DFT results

According to DFT-r2SCAN, a defect pair of substitutional F on the O site and a Hf vacancy defect (FO–VHf) in monoclinic hafnium oxide (remark: the host may rearrange around F_O–v_Hf(-1)) has a (-/3-) level relative to the valence band maximum of 0.97 eV. According to DFT-HSE06, substitutional La on the Sr site (LaSr) in calcium ferrite-type strontium indate (remark: further charges may be stable) has a (+/0) level relative to the valence band maximum of 3.46 eV and a (+/0) level's depth below the conduction band minimum of 0.02 eV. At the DFT-HSE06 level, a H vacancy defect (VH) in hexagonal Cs₃B₆H₁₂Se₄Br in P6₃mc (crystallographic site 6c, frac. coords. [0.43, 0.57, 0.8]) shows a (+/0) level relative to the valence band maximum of 2.28 eV, a (+/0) level's depth below the conduction band minimum of 3.34 eV, a (0/-) level relative to the valence band maximum of 4.16 eV and a (0/-) level's depth below the conduction band minimum of 1.46 eV. At the DFT-HSE06 level, a F vacancy defect (VF) in orthorhombic BaGaF₅ in P2₁2₁2₁ (4a (0.12, 0.65, 0.17)) shows a (+/-) level relative to the valence band maximum of 6.64 eV and a (+/-) level's depth below the conduction band minimum of 1.90 eV.